| formula | symmetry | functional | remark | result |
|---|---|---|---|---|
| Sc2FeC2 | C2/m | MGGAC | other calculations of this phase find no net moment | total spin moment 2.48 μB per formula unit |
| rhombohedral InSiTe3 | No. 148 | GGA-PBE | - | magnetic moment 0.00 μB/formula unit |
| tetragonal FeAu9Cu2 | No. 123 | GGA-PBEsol | another spin order may be lower | magnetic moment per formula unit 3.07 μB |
| orthorhombic Sc(OH)2Br | No. 62 | r2SCAN+rVV10 | - | magnetic moment 0.00 μB per formula unit |
| rhombohedral PCl17 | No. 146 | r2SCAN+D4 | - | net moment 0.00 μB/formula unit |
| monoclinic FeO | No. 15 | r2SCAN+U | - | total spin moment 0.00 μB per formula unit |
| monoclinic AgSbI4 | No. 10 | r2SCAN+rVV10 | - | magnetic moment 0.00 μB/formula unit |
| rhombohedral RuAgF6 | No. 148 | LDA | other calculations of this phase find no net moment | total spin moment 3.00 μB per formula unit |